First-principles data

crystal; symmetry; functional; result
trigonal Cd3SiS; P3m1, No. 156; revPBE; "conventional cell volume (Z = 1) 113.1 Å³; volume per atom 22.62 Å³"
orthorhombic NbZrO4; P21212, No. 18; SevenNet-l3i5 (machine-learned potential); "conventional cell volume 151.5 Å³; number of atoms in the cell 12"
trigonal GeTiO4; P-3m1, No. 164; SevenNet-0 (machine-learned potential); "conventional cell volume (Z = 4) 553.3 Å³; volume per atom 23.05 Å³"
cubic YGd3O6; Ia-3, No. 206; r2SCAN; "conventional cell volume 1243 Å³; number of formula units Z 8"
tetragonal Sn2Ru; P4/mmm, No. 123; PBEsol; "conventional cell volume (3 atoms) 60.53 Å³; volume per atom 20.18 Å³"
monoclinic BeGe2F6; C2, No. 5; r²SCAN+rVV10; conventional cell volume (18 atoms) 253.6 Å³
MgZn4S4Te; R3m; r2SCAN; "conventional cell volume (hexagonal axes) 656.9 Å³; number of formula units Z 3; volume per atom 21.90 Å³"
rhombohedral Ta2HfSi2C5; R3m, No. 160; PET-OMAD-S (machine-learned potential); conventional cell volume (hexagonal axes, 30 atoms) 386.5 Å³
hexagonal YLiSe2; P63mc, No. 186; r²SCAN+rVV10; "conventional cell volume 200.0 Å³; number of formula units Z 2; volume per atom 25.00 Å³"
rhombohedral ZnCs4P2; R-3m, No. 166; r2SCAN; "conventional cell volume (hexagonal axes, 21 atoms) 907.1 Å³; volume per atom 43.19 Å³"
Hg2SSe; P3m1; Stillinger-Weber (force field); "conventional cell volume 318.8 Å³; number of formula units Z 3"
tetragonal ZnPb2SeTe2; I4mm, No. 107; r2SCAN; "conventional cell volume 356.1 Å³; number of atoms in the cell 12"
cubic Be4FeCr; F-43m, No. 216; r2SCAN; conventional cell volume (Z = 4) 215.5 Å³
trigonal In2NP; P3m1, No. 156; PBE; conventional cell volume (Z = 1) 83.96 Å³
orthorhombic Ti2MnO5; Cmcm, No. 63; r2SCAN; "conventional cell volume 374.7 Å³; number of atoms in the cell 32"
tetragonal ordered AlAs0.5P0.5; P-4m2, No. 115; r2SCAN; "conventional cell volume 86.90 Å³; number of atoms in the cell 4"